First-principles data

* Ta2Cr3Ge [P63/mmc]: r2SCAN energy above hull 34 meV/atom, cohesive energy 5.20 eV/atom, states at Fermi level 0.31 per eV per atom, unenhanced Sommerfeld coefficient 4.38 mJ/(mol K²), density 11.76 g/cm³, formation energy with spin-orbit coupling -0.164 eV/atom
* La6FeBi2 [P-62m]: PBEsol+DMFT electronic heat capacity coefficient γ 44.514 mJ/(mol K²)
* Fe3Ir [P63/mmc]: r2SCAN energy above hull 167 meV/atom, cohesive energy 5.28 eV/atom, states at Fermi level 0.75 per eV per atom, unenhanced Sommerfeld coefficient 7.04 mJ/(mol K²), density 11.89 g/cm³, formation energy with spin-orbit coupling 0.003 eV/atom
* TiIrSi [Pnma]: r2SCAN, quasi-harmonic to first order, at constant pressure, with the electrons' part, if any heat capacity at constant pressure at 300 K by r2SCAN 68.7 J/(mol K)